* Mo2GaC MAX phase in P63/mmc: r2SCAN+rVV10 cell volume V 105.0 Å³, number of formula units Z 2, volume per atom 13.12 Å³
* Fe2PdPt in P4/mmm: r2SCAN cell volume V (Z = 1) 55.20 Å³
* TiCu$_{3}$LiTe$_{4}$ in P$\bar{4}$3m: rev-vdW-DF2 cell volume V (9 atoms) 224.2 Å³
* Nb$_{4}$CN$_{3}$ in Pm: rVV10 cell volume V (Z = 1) 100.3 Å³, volume per atom 12.54 Å³